## Au2InLu2 (space group P42/mnm, no. 136)
r2SCAN results
total magnetic moment per formula unit: 0.00 μ_B